First-principles data

HSE06 predicts that magnesium replacing lanthanum (Mg_La) in BaLa₂PdO₅ (space group P4/mbm) (remark: further charges may be stable) has a transition level above valence band (0/-1) of 0.44 eV and a transition level below conduction band (0/-1) of 3.83 eV.